Calculated properties

| compound | space group | method | result |
|---|---|---|---|
| orthorhombic Re3SiAs6 | Fmm2 | r2SCAN+rVV10 | magnetic moment 0.00 μB/formula unit |
| CsCeS2 | R-3m | DFT-r2SCAN | magnetic moment 1.0 μB per formula unit |
| ScTaVO6 | P42nm | r2SCAN+U | magnetic moment 1.00 μB/formula unit |
| Cr2SnTe5 | P21/m | r2SCAN+rVV10 | net magnetic moment 0.10 μB per formula unit |